Computed values

Formula	Functional	Remark	Valence band offset (hole barrier) [eV]
amorphous Zr0.8Al0.2O1.16N0.5 on GaN	r2SCAN with hybrid band edges	a learned potential made the glass	0.129